| crystal | space group | theory | result | measured |
|---|---|---|---|---|
| Co2Ni4Si3 | #62 | r2SCAN, quasi-harmonic to first order, at constant pressure, with the electrons' part, if any | r2SCAN isobaric heat capacity at room temperature 204.3 J/(mol K) | - |
| NiTi2V2N3 | #11 | PET-OMat, harmonic, at constant volume, on a structure that the potential relaxed and DFT didn't | constant-volume heat capacity C_V at 298 K (MLIP, harmonic approximation) 156.8 J/(mol K) | - |
| Pd2RhTe4 | #12 | DFT (r2SCAN) | formation energy relative to the convex hull 51 meV per atom; cohesive energy (E_coh) 3.61 eV per atom; DOS at the Fermi level 0.49 per eV per atom; unenhanced Sommerfeld coefficient γ 8.12 mJ/(mol K²); calculated density 8.55 g/cc; formation energy with SOC -0.359 eV per atom | - |
| B1 thorium monocarbide | - | DFT (r2SCAN) | superconducting pairing gap 0.91 meV; superconducting gap spread 100 %; superconducting London penetration depth 75 nm; superconducting coherence length 63 nm; phonon-enhanced Sommerfeld coefficient 3.2 mJ/(K² mol of formula units); N(E_F) for both spins 0.40 per eV per atom | Sommerfeld coefficient = 2.92 mJ/(mol K²) |
| PdSe (palladium(II) selenide) | #84 | DFT (r2SCAN) | formation energy relative to the convex hull 0.0 meV per atom; cohesive energy (E_coh) 3.70 eV per atom; DOS at the Fermi level 0.05 per eV per atom; unenhanced Sommerfeld coefficient γ 0.24 mJ/(mol K²); calculated density 7.68 g/cc | density = 7.8 g/cm³ |
| CuSi2P3 | #44 | DFT (PBEsol) | lowest zone-center optical phonon frequency (negative if imaginary) 87.37 cm⁻¹; direction-averaged CLTE at room temperature 4.251 10⁻⁶/K; mean Gruneisen parameter ⟨γ⟩ (300 K) 0.692; isobaric heat capacity C_p at room temperature 123.90 J/(mol K); standard entropy at 298.15 K 132.00 J/(mol K) | - |
| CaAuZn2 | #63 | DFT (r2SCAN) | formation energy relative to the convex hull 50 meV per atom; cohesive energy (E_coh) 2.59 eV per atom; DOS at the Fermi level 0.47 per eV per atom; unenhanced Sommerfeld coefficient γ 4.44 mJ/(mol K²); calculated density 7.56 g/cc; formation energy with SOC -0.490 eV per atom | - |
| Ta2Co3Zn2 | #166 | DFT (r2SCAN) | formation energy relative to the convex hull 123 meV per atom; cohesive energy (E_coh) 4.80 eV per atom; DOS at the Fermi level 0.36 per eV per atom; unenhanced Sommerfeld coefficient γ 5.88 mJ/(mol K²); calculated density 11.39 g/cc; formation energy with SOC -0.089 eV per atom | - |
| Mn3CoAs2 | #115 | DFT (r2SCAN) | formation energy relative to the convex hull 16 meV per atom; cohesive energy (E_coh) 3.71 eV per atom; DOS at the Fermi level 0.29 per eV per atom; unenhanced Sommerfeld coefficient γ 4.08 mJ/(mol K²); calculated density 6.94 g/cc | - |
| Rb3BaAc2O6 | #12 | DFT (r2SCAN) | formation energy relative to the convex hull 48 meV per atom; cohesive energy (E_coh) 4.80 eV per atom; DOS at the Fermi level 0.71 per eV per atom; unenhanced Sommerfeld coefficient γ 20.0 mJ/(mol K²); calculated density 6.05 g/cc; formation energy with SOC -2.443 eV per atom | - |
| Ca3Ag2AuIn3 | #189 | DFT (r2SCAN) | formation energy relative to the convex hull 27 meV per atom; cohesive energy (E_coh) 3.04 eV per atom; DOS at the Fermi level 0.55 per eV per atom; unenhanced Sommerfeld coefficient γ 11.61 mJ/(mol K²); calculated density 6.68 g/cc; formation energy with SOC -0.539 eV per atom | - |
| RbPb2F7 | #65 | DFT (r2SCAN) | formation energy relative to the convex hull 92 meV per atom; cohesive energy (E_coh) 3.66 eV per atom; DOS at the Fermi level 0.23 per eV per atom; unenhanced Sommerfeld coefficient γ 5.5 mJ/(mol K²); calculated density 5.72 g/cc; formation energy with SOC -2.343 eV per atom | - |
| Ti3AlN4 | Pm-3m | DFT (r2SCAN) | direction-averaged CLTE at room temperature 7.479 10⁻⁶/K; mean Gruneisen parameter ⟨γ⟩ (300 K) 1.958; isobaric heat capacity C_p at room temperature 148.88 J/(mol K); standard entropy at 298.15 K 118.56 J/(mol K) | - |
| BaMg9Rh2 | I41/amd | DFT (r2SCAN) | formation energy relative to the convex hull 14 meV per atom; cohesive energy (E_coh) 2.61 eV per atom; DOS at the Fermi level 0.50 per eV per atom; unenhanced Sommerfeld coefficient γ 14.2 mJ/(mol K²); calculated density 3.49 g/cc | - |
| ZrAuGe | #62 | DFT (r2SCAN) | formation energy relative to the convex hull 38 meV per atom; cohesive energy (E_coh) 4.94 eV per atom; DOS at the Fermi level 0.40 per eV per atom; unenhanced Sommerfeld coefficient γ 2.85 mJ/(mol K²); calculated density 10.97 g/cc; formation energy with SOC -0.629 eV per atom | - |
| La5CoGa2 | #55 | DFT (r2SCAN) | formation energy relative to the convex hull 25 meV per atom; cohesive energy (E_coh) 4.13 eV per atom; DOS at the Fermi level 0.81 per eV per atom; unenhanced Sommerfeld coefficient γ 15.20 mJ/(mol K²); calculated density 6.40 g/cc | - |